According to DFT-r2SCAN, CaAs$_2$O$_6$ in P$\bar{3}$1m has a unit cell volume of 103.6 Å³ and a number of formula units Z of 1.
At the PET-OMAD-S (machine-learned potential) level, Ga$_4$PAs$_2$Sb in R3m shows a volume of the unit cell (hexagonal axes) of 561.3 Å³ and a number of atoms in the cell of 24.
According to DFT-HSE06, chalcopyrite AgAlSe2 in I-42d has a conventional cell volume (Z = 4) of 395.9 Å³.
At the DFT-r2SCAN level, Eu$_2$SnO$_4$ in Pbam shows a conventional cell volume (14 atoms) of 203.6 Å³.
At the revPBE level, Cd$_2$HfSnO$_6$ in Cm shows a unit-cell volume (Z = 2) of 293.1 Å³.
According to MACE-MPA-0 (machine-learned potential), AgCuS in Cmcm (remark: doubtful: it relaxed to a cell whose proportions differ from the given one's by over 8%) has a unit cell volume (12 atoms) of 235.0 Å³.
At the DFT-PBE level, PtNi$_2$RuAl$_2$ in P4mm shows a unit cell volume of 77.81 Å³ and a number of formula units Z of 1.
At the PET-OMat-S (machine-learned potential) level, Pd$_2$Si in Immm shows a cell volume V of 86.26 Å³ and a number of formula units Z of 2.
According to DFT-HSE06, BaLa2Ag3 in P4/mmm has a volume of the unit cell (Z = 1) of 181.9 Å³ and a volume per atom of 30.32 Å³.
According to PBE+D3, GaCl$_3$ in C2/m has a unit cell volume (16 atoms) of 474.2 Å³.
According to DFT-r2SCAN, InGa$_2$AlAs$_4$ in Cm has a unit-cell volume (16 atoms) of 386.5 Å³.
At the DFT-PBEsol level, KNaMg2Si4O10F2 in C2/m shows a cell volume V of 488.8 Å³ and a number of formula units Z of 2.
At the DFT-PBE level, In$_2$PSb in R3m shows a unit cell volume (hexagonal axes) of 374.6 Å³ and a number of atoms in the cell of 12.
At the DFT-HSE06 level, Ti$_2$SiMoC$_4$ in P3m1 shows a unit cell volume (Z = 1) of 97.14 Å³.
At the DFT-r2SCAN level, LaPtAl in P$\bar{6}$m2 shows a volume of the unit cell of 70.32 Å³ and a number of atoms in the cell of 3.
According to DFT-PBEsol, Li$_6$CdBr$_8$ in Fm$\bar{3}$m has a unit cell volume of 1299 Å³ and a number of atoms in the cell of 60.
According to DFT (LDA), In2Se2BrI in Cm (remark: doubtful: it relaxed to a cell whose proportions differ from the given one's by over 8%) has a unit cell volume of 371.2 Å³ and a number of atoms in the cell of 12.
At the r²SCAN+rVV10 level, C$_{26}$H$_{32}$N$_2$ in P$\bar{1}$ shows a unit cell volume of 490.2 Å³ and a number of atoms in the cell of 60.
At the DFT-r2SCAN level, CsRbNa$_2$TiTe$_4$ in P2 shows a unit-cell volume (9 atoms) of 383.0 Å³.
At the DFT-PBEsol level, H$_4$SnNCl$_3$ in R3 shows a volume of the conventional unit cell (hexagonal axes) of 498.5 Å³ and a number of formula units Z of 3.
At the PET-MAD-S 1.6 (machine-learned potential) level, SbNbSe4 in Cmmm shows a cell volume V of 322.0 Å³ and a number of formula units Z of 2.
According to PET-OMat-S (machine-learned potential), CsHSb$_2$MoO$_9$ in P2$_1$/c has a volume of the unit cell (56 atoms) of 949.7 Å³.
According to DFT-HSE06, SrTa$_2$O$_6$ in Pnma has a volume of the conventional unit cell (36 atoms) of 474.8 Å³.
According to DFT-PBE, EuAu2In in Cmcm has a unit cell volume of 385.6 Å³ and a number of atoms in the cell of 16.
According to r²SCAN+rVV10, Cu$_3$SbS$_3$ in P2$_1$3 has a unit cell volume of 579.6 Å³ and a number of formula units Z of 4.
According to SevenNet-0 (machine-learned potential), Zr$_6$Cr$_3$Ir$_2$Pd in Cmmm has a unit cell volume (Z = 2) of 420.3 Å³.
According to revPBE, CoPt in Pm$\bar{3}$m has a cell volume (2 atoms) of 27.92 Å³.
According to PET-OMAD-S (machine-learned potential), GaAl$_4$AsSb$_4$ in R3m has a volume of the unit cell (hexagonal axes) of 835.8 Å³ and a number of formula units Z of 3.
According to PBE0, B19 TiPd has a unit-cell volume (4 atoms) of 62.36 Å³.
At the DFT-PBE level, NaBaLuCl6 in R3 shows a volume of the unit cell (hexagonal axes) of 896.7 Å³ and a number of formula units Z of 3.
At the DFT-r2SCAN level, HfZrCuZn$_2$Al in Cm shows a unit cell volume (12 atoms) of 194.0 Å³.
According to DFT-r2SCAN, Rh$_3$RuO$_6$ in R3 has a unit cell volume (hexagonal axes, 30 atoms) of 318.3 Å³.